According to r2SCANh, RbBaInMoO6 in F-43m has a volume of the conventional unit cell (40 atoms) of 547.6 Å³ and a volume per atom of 13.69 Å³.

At the r²SCAN level, CdSe in R3m shows a volume of the conventional unit cell (hexagonal axes, 18 atoms) of 519.4 Å³.

According to GGA-PBE, rock-salt SiC in Fm-3m has a volume of the conventional unit cell of 66.66 Å³ and a number of formula units Z of 4.

At the GGA-PBEsol level, CeMnCuGe2 in I-4m2 shows a volume of the conventional unit cell (Z = 2) of 171.6 Å³.

At the r²SCAN level, ThCu4Ag in F-43m shows a volume of the conventional unit cell of 376.8 Å³ and a number of formula units Z of 4.

At the PET-OMat-S (machine-learned potential) level, ScNiSn in P63mc shows a volume of the conventional unit cell (6 atoms) of 110.6 Å³.

At the HSE level, La3Y2LuSe3S3 in Cm shows a volume of the conventional unit cell (Z = 2) of 579.1 Å³.

At the GGA-PBEsol level, AlPt2In in Cmcm shows a volume of the conventional unit cell of 275.2 Å³ and a number of formula units Z of 4.